Calculated properties

[B3LYP] Ca27SnC27Se8 (space group P-6m2) (remark: the magnetic order is undecided): total moment μ_tot = 2.00 μB per formula unit
[r²SCAN+rVV10] Na2TlRuCl8 (space group P2/m): total moment μ_tot = 0.00 μB per formula unit